Calculated properties

## Al5C3N in P6_3mc, #186, Al 2p3/2 XPS peak
HSE06 results
binding energy from the valence band top: 72.60 eV